Simulation summary

Q: What does PET-OMat-S (machine-learned potential) give for B2La2N2PdRh (P-4m2)?
A: The incompressibility is 148 GPa.

Task: estimate the DD-RSH-CAM result for Mg_{C} in C (Fd-3m).
Answer: transition level ε(+1/0) measured from the VBM 1.64 eV, transition level ε(+1/0) measured down from the CBM 3.93 eV, transition level ε(0/-1) measured from the VBM 2.34 eV, transition level ε(0/-1) measured down from the CBM 3.23 eV, transition level ε(-1/-2) measured from the VBM 3.20 eV and transition level ε(-1/-2) measured down from the CBM 2.37 eV

Task: estimate the DFT-r2SCAN result for La2O4Zn (Pnma) (at T = 300 K).
Answer: lattice thermal conductivity κ_L in the a direction 3.8 W/mK, phonon thermal conductivity along b 4.6 W/mK and c-axis phonon thermal conductivity k_ph 2.7 W/mK

Q: What does r2SCAN+rVV10 give for the O5SeU(10-1) surface (P2_1/m) (terminated by 2 O over O2Se)?
A: The height of occupied surface states above the valence-band maximum (VBM) is 0.70 eV and the mean tensile surface stress (τ_11 + τ_22)/2 is 0.5 N/m.

Task: estimate the DFT-r2SCAN result for KPaN2 (R-3m).
Answer: number of 2p electrons per nitrogen atom in filled states 3.9 and mean energy of the filled nitrogen 2p states measured from the valence band edge -1.51 eV

Q: What does r2SCAN+U+rVV10 give for Br6CeMn (P-31m)?
A: The number of 5d electrons per cerium atom in filled states is 2.0, the number of 4f electrons per cerium atom in filled states is 1.0, the mean energy of the filled cerium 4f states measured from the valence band edge is -1.05 eV, the number of 3d electrons per manganese atom in filled states is 5.2, the mean energy of the filled manganese 3d states measured from the valence band edge is -3.20 eV and the number of 4p electrons per bromine atom in filled states is 5.3.

Q: What does HSE06 with spin–orbit coupling give for hole carriers in O12Pb4TiZr3 (P1)?
A: The maximum power factor divided by relaxation time at 300 K is 13 ×10¹⁰ W/(m K² s), the maximum power factor divided by relaxation time at 600 K is 29 ×10¹⁰ W/(m K² s) and the maximum power factor divided by relaxation time at 900 K is 37 ×10¹⁰ W/(m K² s).

Task: estimate the r2SCAN+rVV10 result for Cm4O3Br4 (Pmm2).
Answer: net magnetisation 0.00 μB per formula unit

Task: estimate the DFT-HSE06 result for LiPdGaF6 (P-31c).
Answer: calculated electronic band gap 4.39 eV

Task: estimate the r2SCAN with HSE06 band edges result for F_{O} in O6SrV2 (C2/m) (Wyckoff position 4i (0.32, 0, 0.85), at the chemical potential limit that most favours the defect) (remark: The perfect crystal gains by a distortion that a defect or a carrier set off in another calculation, so it is probably unstable at 0 K, and these numbers are for the undistorted form).
Answer: energy of formation for net charge +1 with the electron chemical potential at the VBM -2.41 eV and energy of formation for net charge 0 with the electron chemical potential at the VBM 0.07 eV

Task: estimate the DFT-r2SCAN result for N4NbTiW2 (Pmm2).
Answer: density of electronic states g(E) within roughly 0.2 eV on either side of the Fermi level 0.305 states/eV per atom

Q: What does DFT-HSE06 give for a nearest-neighbor N_{As}–N_{As} pair in zincblende AsGa (F-43m)?
A: The total spin moment for q = 0 is 0 Bohr magnetons.

Q: What does DFT-r2SCAN give for Ba3O9Ru2Zn (P-3m1)?
A: The square root of the c-axis mean-square displacement (MSD) of O at 298 K is 0.082 angstrom and the r.m.s. amplitude of thermal vibration of O transverse to the c-axis at T = 298 K is 0.083 angstrom.

Q: What does r2SCAN+U give for MnP2O7 (P-1) (at 600 K)?
A: The a-axis lattice thermal conductivity of a single 100 nm grain is 4.3 W/mK, the lattice contribution to the thermal conductivity along b within one grain of size 100 nm is 3.4 W/mK and the lattice thermal conductivity along the c axis within a single 100 nm grain is 2.7 W/mK.

Q: What does DFT-r2SCAN give for C3Mn17Y2 (R3)?
A: The orbital-resolved DOS at E_F for Y 4d (eV⁻¹ per Y atom) is 0.69, the orbital-resolved DOS at E_F for Mn 3d (eV⁻¹ per Mn atom) is 0.75 and the orbital-resolved DOS at E_F for C 2p (eV⁻¹ per C atom) is 0.15.

Task: estimate the DFT-r2SCAN result for Co6La12Zn (Im-3).
Answer: ρ 6.65 g/cc

Task: estimate the PET-OMAD-S (machine-learned potential) result for Ge2STe (I-42d) (remark: without LO-TO splitting).
Answer: ω_max(Γ) 197 cm^-1

Q: What does r2SCAN+rVV10 give for Cs2Pb2S3 (P21/c)?
A: The formation energy is -0.96 eV atom⁻¹.

Task: estimate the DFT-r2SCAN result for Sr5Bi3O (I4/mcm).
Answer: incompressibility 33 GPa

Q: What does r2SCAN with HSE06 band edges give for V_{O} in delafossite CuGaO2 (R-3m) (remark: further charges may be stable)?
A: The E_ZPL (electron capture, initial charge +1) is 1.75 eV, the lattice relaxation energy for electron capture by the +1 charge state is 0.56 eV, the average phonon energy ⟨ħω⟩ for electron trapping at a defect of charge +1 is 35 meV, the lower-bound Huang-Rhys factor for capture of an electron by the defect with charge +1 is 15.9, the classical ΔE_b for nonradiative electron capture at charge +1 is 0.63 eV and the photoluminescence peak energy for radiative recombination of a conduction-band electron with the defect in charge state +1 is 1.19 eV.

Task: estimate the RPA@r2SCAN result for TiAu2 (P6/mmm).
Answer: formation energy -0.28 eV atom⁻¹

Q: What does DFT-r2SCAN give for B3BeMo3Ta (Amm2)?
A: The orbital-resolved DOS at E_F for Ta 5d (eV⁻¹ per Ta atom) is 0.41, the orbital-resolved DOS at E_F for Mo 4d (eV⁻¹ per Mo atom) is 0.82 and the orbital-resolved DOS at E_F for B 2p (eV⁻¹ per B atom) is 0.094.

Q: What does DFT-r2SCAN give for Na2O4SiZn (Pc) (remark: signs depend on the cell's orientation)?
A: The linear electro-optic coefficient r11 is -0.73 pm/V, the linear electro-optic coefficient r31 is 0.55 pm/V, the linear electro-optic coefficient r13 is 0.54 pm/V, the linear electro-optic coefficient r42 is -0.51 pm/V, the linear electro-optic coefficient r51 is 0.49 pm/V and the linear electro-optic coefficient r23 is -0.46 pm/V.

Q: What does PET-OMAD-S (machine-learned potential) give for BeSe2Zn (I-42d)?
A: The atomic volume is 19.4 Å3/atom.

Q: What does r2SCAN+D3 give for Al2CdS3Se (Pnma)?
A: The electron Fröhlich coupling constant α is 1.03, the large-polaron binding energy E_p (electrons) is 31.9 meV, the Fröhlich polaron mass for electrons is 0.379 m_0, the dimensionless Fröhlich parameter α (holes) is 3.06, the E_b of the large hole polaron is 98.9 meV and the Fröhlich polaron mass for holes is 5.446 m_0.

Task: estimate the DFT-r2SCAN result for Mg17Sr2 (P6_3/mmc).
Answer: square root of the c-axis mean-square displacement (MSD) of Sr at 298 K 0.132 angstrom, r.m.s. amplitude of thermal vibration of Sr transverse to the c-axis at T = 298 K 0.113 angstrom, square root of the c-axis mean-square displacement (MSD) of Mg at 298 K 0.120 angstrom and r.m.s. amplitude of thermal vibration of Mg transverse to the c-axis at T = 298 K 0.126 angstrom

Task: estimate the HSE03 result for AgSnY2 (Amm2).
Answer: atomic volume 26.8 Å3/atom

Task: estimate the r2SCAN+rVV10 result for C15H19AuClN3O (P2_1).
Answer: shortest H–C bond length 1.08 angstrom, shortest C–O bond length 1.21 angstrom, shortest N–C bond length 1.30 angstrom, shortest C–C bond length 1.39 angstrom, shortest Au–C bond length 1.96 angstrom and shortest Au–Cl bond length 2.29 angstrom

Task: estimate the DFT-HSE06 result for ClI2Tl3 (C2/c).
Answer: calculated minimum vertical gap between the valence and conduction bands 2.71 eV, calculated fundamental gap including spin–orbit effects 2.40 eV and calculated minimum direct band gap with spin-orbit coupling 2.40 eV

Q: What does r2SCAN+rVV10 give for Ba2BiFeS5 (Pnma)?
A: The average partial charge on barium by Bader partitioning is 1.51 e, the average partial charge on bismuth by Bader partitioning is 1.35 e, the average partial charge on iron by Bader partitioning is 1.14 e and the average partial charge on sulfur by Bader partitioning is -1.10 e.

Task: estimate the r2SCAN+rVV10 result for Ce2Cl3H2I (P3m1).
Answer: electric field gradient V_zz at I 8.27 ×10²¹ V/m², asymmetry parameter of the electric field gradient at I 0.08, I quadrupolar coupling constant C_Q (absolute value) 138 MHz and highest zero-field quadrupole resonance frequency of the I nuclei 41.2 MHz

Task: estimate the DFT-r2SCAN result for Al2Au8Cr (C2/m).
Answer: N(E_F) including spin-orbit coupling 0.30 per eV per atom